* HfPd intermetallic (P4/nmm, No. 129): HISS unit cell volume (4 atoms) 73.22 Å³
* Li$_4$ReO$_5$ (lithium rhenium oxide) (I4/m, No. 87): r²SCAN unit cell volume (Z = 2) 172.8 Å³
* Rh$_5$Zn$_4$Si (rhodium zinc silicide) (P4/mmm, No. 123): SevenNet-0 (machine-learned potential) unit cell volume 136.9 Å³, number of formula units Z 1, volume per atom 13.69 Å³
* La$_3$Au$_2$N (lanthanum gold nitride) (Cmcm, No. 63): r²SCAN unit cell volume 627.8 Å³, number of atoms in the cell 24
* PbCu$_2$CdSeS$_3$ (Cm, No. 8): r²SCAN unit cell volume (Z = 2) 365.8 Å³
* BaCaCu$_2$P$_2$ (barium calcium copper phosphide) (P$\bar{3}$m1, No. 164): r²SCAN+SOC unit cell volume 124.0 Å³, number of formula units Z 1, volume per atom 20.67 Å³
* HfTa$_2$W$_3$ intermetallic (Cmm2, No. 35): r²SCAN unit cell volume 208.2 Å³, number of formula units Z 2
* Zr$_3$FeZn intermetallic (Fmmm, No. 69): r²SCAN unit cell volume 769.6 Å³, number of formula units Z 8, volume per atom 19.24 Å³